First-principles data

Compound	Space group	Method	Theoretical energy band gap [eV]
Na2PbMnCl6	R3	HSE06 hybrid DFT	4.80